Calculated properties

When Cd2 Cl7 Li3 (Cmc21) is calculated with r2SCAN, the average Li Bader charge is 0.92 e, the average Cd Bader charge is 1.24 e and the average Cl Bader charge is -0.75 e.

We ran r2SCAN on Ba1 S3 (P-421m) (remark: signs depend on the cell's orientation) and found that its second harmonic generation (SHG) coefficient d14 is -2.47 pm/V.